Simulation summary

K₂Sb₂SeS₃ (#1) by r²SCAN+rVV10 → energy above the ground-state hull 4 meV atom⁻¹, cohesion energy 3.27 eV atom⁻¹, crystallographic density Dx 3.48 g/cm³, heat of formation with spin-orbit effects included -0.846 eV atom⁻¹
Sr₃Ce₂ZrAs₆ (#12) by r²SCAN+rVV10 → energy above the ground-state hull 5 meV atom⁻¹, cohesion energy 4.71 eV atom⁻¹, crystallographic density Dx 5.53 g/cm³
K₂UCl₈ (#12) by r²SCAN+rVV10 → energy above the ground-state hull 81 meV atom⁻¹, cohesion energy 3.57 eV atom⁻¹, crystallographic density Dx 3.05 g/cm³, heat of formation with spin-orbit effects included -1.924 eV atom⁻¹
CdC5ONH5Cl2 (C2/c) by r²SCAN+rVV10 → energy above the ground-state hull 171 meV atom⁻¹, cohesion energy 4.59 eV atom⁻¹, crystallographic density Dx 2.47 g/cm³
Y₄Zr₃O₁₂ (#1) by r²SCAN → energy above the ground-state hull 7 meV atom⁻¹, cohesion energy 7.40 eV atom⁻¹, crystallographic density Dx 5.48 g/cm³
C₁₀H₂₀N₄O₄S (#2) by r²SCAN+rVV10 → energy above the ground-state hull 96 meV atom⁻¹, cohesion energy 4.44 eV atom⁻¹, crystallographic density Dx 1.48 g/cm³
CaThSi₂O₇ (#5) by r²SCAN → energy above the ground-state hull 46 meV atom⁻¹, cohesion energy 6.81 eV atom⁻¹, crystallographic density Dx 4.81 g/cm³, heat of formation with spin-orbit effects included -3.423 eV atom⁻¹
half-Heusler HfNiSi by r²SCAN → energy above the ground-state hull 64 meV atom⁻¹, cohesion energy 6.08 eV atom⁻¹, crystallographic density Dx 9.26 g/cm³, heat of formation with spin-orbit effects included -0.847 eV atom⁻¹
alpha-Ce₂S₃ by r²SCAN (remark: One compound that might be among its lowest competing phases, Ce15S22 (structure by analogy, space group C2/m, with 37 atoms in its primitive cell), went uncalculated, so the energy above the hull may be too low) → energy above the ground-state hull 0.0 meV atom⁻¹
C₉H₈N₄ (#86) by r²SCAN+rVV10 → energy above the ground-state hull 484 meV atom⁻¹, cohesion energy 4.82 eV atom⁻¹, crystallographic density Dx 1.29 g/cm³
RbCrI₃ (#15) by r²SCAN+U+rVV10 → energy above the ground-state hull 16 meV atom⁻¹, crystallographic density Dx 4.51 g/cm³, heat of formation with spin-orbit effects included -1.004 eV atom⁻¹
BaHfF₆ (#225) by r²SCAN → energy above the ground-state hull 74 meV atom⁻¹, cohesion energy 5.83 eV atom⁻¹, crystallographic density Dx 3.66 g/cm³, heat of formation with spin-orbit effects included -4.116 eV atom⁻¹
KVS₂ (#15) by r²SCAN+rVV10 → energy above the ground-state hull 91 meV atom⁻¹, cohesion energy 4.28 eV atom⁻¹, crystallographic density Dx 2.52 g/cm³
(C₄H₈O₂S₂)(C₄H₆O₄) (#2) by r²SCAN+rVV10 → energy above the ground-state hull 170 meV atom⁻¹, cohesion energy 4.41 eV atom⁻¹, crystallographic density Dx 1.70 g/cm³
MgTaVO6 (P42nm) by r²SCAN → energy above the ground-state hull 96 meV atom⁻¹, cohesion energy 6.31 eV atom⁻¹, crystallographic density Dx 6.11 g/cm³, heat of formation with spin-orbit effects included -2.817 eV atom⁻¹
Na₄Ce₃NdS₈ (#166) by r²SCAN → energy above the ground-state hull 0.0 meV atom⁻¹, crystallographic density Dx 3.82 g/cm³, net moment μ_net not counting the neodymium 4f electrons 1 μB per formula unit
In₃PuCl₆ (#14) by r²SCAN+U → energy above the ground-state hull 37 meV atom⁻¹, crystallographic density Dx 4.11 g/cm³
C32H16I2N8Sn (P-1) by r²SCAN+rVV10 → energy above the ground-state hull 216 meV atom⁻¹, cohesion energy 5.53 eV atom⁻¹, crystallographic density Dx 2.15 g/cm³, heat of formation with spin-orbit effects included 0.042 eV atom⁻¹
melilite-type Y₂Be₂GeO₇ by r²SCAN → energy above the ground-state hull 0.0 meV atom⁻¹, cohesion energy 6.43 eV atom⁻¹, crystallographic density Dx 4.83 g/cm³
BaZnSe₂ (#84) by r²SCAN+rVV10 → energy above the ground-state hull 150 meV atom⁻¹, cohesion energy 3.80 eV atom⁻¹, crystallographic density Dx 4.30 g/cm³
KCuPO₄ (#64) by r²SCAN → energy above the ground-state hull 0.0 meV atom⁻¹, cohesion energy 4.80 eV atom⁻¹, crystallographic density Dx 3.22 g/cm³
Ra₂Cu₂US₅ (#12) by r²SCAN → energy above the ground-state hull 0.0 meV atom⁻¹, cohesion energy 4.75 eV atom⁻¹, crystallographic density Dx 6.62 g/cm³, heat of formation with spin-orbit effects included -1.652 eV atom⁻¹
Ba₂ThPuS₆ (#14) by r²SCAN+rVV10 → energy above the ground-state hull 34 meV atom⁻¹, cohesion energy 5.54 eV atom⁻¹, crystallographic density Dx 5.48 g/cm³, heat of formation with spin-orbit effects included -2.250 eV atom⁻¹
Cs₄Pu₃Si₄O₁₇ (#1) by r²SCAN+U → energy above the ground-state hull 16 meV atom⁻¹, crystallographic density Dx 5.55 g/cm³
Rb₂Be₂Si₂O₇ (#34) by r²SCAN → energy above the ground-state hull 2 meV atom⁻¹, cohesion energy 5.76 eV atom⁻¹, crystallographic density Dx 3.11 g/cm³; vs experimental value: density 3.2 g/cm³ (single crystal)
Na₃MgPu₂S₆ (#12) by r²SCAN → energy above the ground-state hull 3 meV atom⁻¹, cohesion energy 4.20 eV atom⁻¹, crystallographic density Dx 4.80 g/cm³
C₁₃H₁₀ClN₃O₃ (#2) by r²SCAN+rVV10 → energy above the ground-state hull 272 meV atom⁻¹, cohesion energy 5.14 eV atom⁻¹, crystallographic density Dx 1.69 g/cm³
bartelkeite (PbFeGe₃O₇(OH)₂·H₂O) by r²SCAN+U → energy above the ground-state hull 0.0 meV atom⁻¹, crystallographic density Dx 5.31 g/cm³, heat of formation with spin-orbit effects included -1.568 eV atom⁻¹
CsRbHI₃ (#63) by r²SCAN+rVV10 → energy above the ground-state hull 69 meV atom⁻¹, cohesion energy 2.50 eV atom⁻¹, crystallographic density Dx 3.58 g/cm³, heat of formation with spin-orbit effects included -1.108 eV atom⁻¹
Cs₃NdAc₂Te₆ (#12) by r²SCAN+rVV10 (remark: 4f levels left out) → energy above the ground-state hull 4 meV atom⁻¹, crystallographic density Dx 5.53 g/cm³, heat of formation with spin-orbit effects included -1.725 eV atom⁻¹
Cd(C₂H₆OS)₂(SCN)₂ (#2) by r²SCAN+rVV10 → energy above the ground-state hull 238 meV atom⁻¹, cohesion energy 4.04 eV atom⁻¹, crystallographic density Dx 1.98 g/cm³
Mn₂AtCl₃ (#164) by r²SCAN+U+rVV10 → energy above the ground-state hull 0.0 meV atom⁻¹, crystallographic density Dx 4.34 g/cm³, heat of formation with spin-orbit effects included -1.317 eV atom⁻¹